| formula | space group | theory | result |
|---|---|---|---|
| In2Ga2PSbAs2 | Pm | r²SCAN+SOC | cell volume (8 atoms) 210.5 Å³ |
| cubic K3Sb | Fm-3m | r²SCAN+rVV10 | cell volume (Z = 4) 589.0 Å³; volume per atom 36.81 Å³ |
| CaFeO2 | C2/m | GGA-PBEsol | cell volume (8 atoms) 89.93 Å³ |
| HfV5CN5 | P3m1 | MACE-MPA-0 (machine-learned potential) | cell volume 115.3 Å³; number of atoms in the cell 12 |
| A15 Nb3Sn | - | GGA-PBEsol | cell volume 145.4 Å³; number of formula units Z 2 |
| cubic perovskite YAlO3 | Pm-3m | r²SCAN | cell volume 49.88 Å³; number of formula units Z 1; volume per atom 9.976 Å³ |
| Al3BC3 | P63/mmc | r²SCAN | cell volume 158.9 Å³; number of formula units Z 2; volume per atom 11.35 Å³ |
| M-Nb2O5 | I4/mmm | r²SCAN+rVV10 | cell volume (Z = 16) 1581 Å³ |
| PtTe2 | P-3m1 | SevenNet-0 (machine-learned potential) | cell volume 79.12 Å³; number of atoms in the cell 3; volume per atom 26.37 Å³ |
| C15 CaAl2 | - | vdW-DF-cx | cell volume 503.3 Å³; number of formula units Z 8 |
| K2LiAlSb2 | Ibam | GGA-PBE | cell volume 734.6 Å³; number of formula units Z 4 |
| Ca2Sb2O7 | Fd-3m | r²SCAN+rVV10 | cell volume 1098 Å³; number of formula units Z 8 |